- Ti3GaC (Cmcm): r²SCAN electron-phonon resistivity at 300 K along the direction of highest conductivity 16.48 uOhm cm
- CrCsN2 (Fd-3m): r²SCAN magnetisation μ0M 0.17 T, P(EF) 81 %
- CuCoF5 (Immm): r²SCAN+U shifted to the HSE06 gap computed absorption onset energy minus bandgap 0.48 eV, energy at which direct absorption first reaches 10 per micrometre 3.20 eV, optical absorption coefficient for vertical transitions at a wavelength of 589 nm 0.00 per μm, ideal solar cell efficiency for a 0.5 μm thick absorber with direct absorption only 3.5 %
- Pd8Ti2Y (C2/m): r²SCAN reflectance at 450 nm 52 %, reflectance at 550 nm 53 %, reflectance at 633 nm 54 %, reflectance at 650 nm 54 %
- TiHf3Sb2As2 (P3m1): r²SCAN principal component of the electric field gradient at the titanium site -1.45 ×10²¹ V/m², electric field gradient asymmetry η at the titanium nucleus 0.00, modulus of the titanium nuclear quadrupole coupling e²Qq/h 8.65 MHz, Ti NQR frequency ν_NQR (highest line) 1.85 MHz
- Sb2S3(100) [Pnma]/ZnAl2Se4(100) [I-4] heterointerface: r²SCAN+rVV10 with HSE06 band edges barrier height for holes going from Sb2S3 to ZnAl2Se4 0.601 eV, barrier height for electrons going from ZnAl2Se4 to Sb2S3 -0.843 eV
- SnLa2S5 (Pbam), (010) surface: r²SCAN VBM depth below vacuum 5.92 eV
- film of HfTe2(0001) [P-3m1] on Si3N4(0001) [P63/m]: r²SCAN+rVV10 shortest distance across the interface 2.93 Å, interface dipole -1.27 eV
- AlLa2P3 (C2/c): r²SCAN elastic stiffness C46 1.8 GPa
- Ta4Si2C5 (R-3m): PBEsol enthalpy of formation -0.36 eV/atom
- In3Rh2Hf3 (P31m), Hf_Rh⁰, periodic cell with 48 atoms: PBEsol DOS within ~0.4 eV of EF 0.538 states/eV per atom
- Hf2Se3S (P-3m1), T/K = 300: r²SCAN+rVV10 upper cut-off frequency enclosing 50% of the integrated spectral thermal conductivity κ(ω) 31 cm^-1, upper cut-off frequency enclosing 90% of the integrated spectral thermal conductivity κ(ω) 91 cm^-1
- monazite-type CaSO4: r²SCAN calcium phonon band centre 189 cm^-1, sulfur phonon band centre 691 cm^-1, oxygen phonon band centre 513 cm^-1
- AgPd2Mg3Y2Gd (Amm2): r²SCAN DOS at the Fermi level 0.74 per eV per atom
- NiSrSb (P-6m2): r²SCAN+rVV10 bare conduction-electron plasma energy Ep 4.16 eV, minimum principal-axis bare plasma energy ħω_p,min 1.90 eV, energy of the lowest-lying plasmon 12.26 eV, interband absorption edge 0.46 eV, total solar absorptance of an opaque surface 52 %, daylight transmittance of a 10 nm film 51 %
- PbHgCu2S2Te2 (Fmm2): LDA DOS within ~0.2 eV of EF 0.319 states/eV per atom
- CoPt2Cu (C2/m): HSE06 DOS within ~0.4 eV of EF 0.352 states/eV per atom, near-EF spin polarization -20.71 %, largest single-site spin moment (m_max) 2.341 μB
- Sr2Pd2Ag (Immm): r²SCAN (remark: without LO-TO splitting) highest optical phonon frequency at Γ 158 cm^-1
- NpCuBaSe4 (P21/m): r²SCAN+rVV10 computed band gap Eg 0.00 eV
- SrCdCu4O6 (Pmm2): r²SCAN polycrystalline transverse sound velocity 2.380 km/s, θD from elastic constants 341.8 K
- AlCuAsO (P4/nmm): r²SCAN ωp 5.10 eV, vF,rms 8.47 ×10⁵ m/s, ρλ 17.0 ×10⁻¹⁶ Ω m², plasma frequency along the direction where it is lowest 1.06 eV, plasma frequency along the direction where it is highest 6.21 eV, ρλ along the most favorable axis 11.6 ×10⁻¹⁶ Ω m²
- BiSe2 (C2/m), -0.75% equibiaxial strain in (001): r²SCAN+D3(BJ) maximum first-shell bond length around selenium 2.946 Å, out-of-plane strain normal to (001) 0.642 %
- α-ThSi2-type LaSi2: r²SCAN DOS within ~0.2 eV of EF 0.428 states/eV per atom
- CoHfAs (Pnma): r²SCAN (remark: may be too low, without LO-TO splitting) upper limit of the phonon spectrum 286 cm^-1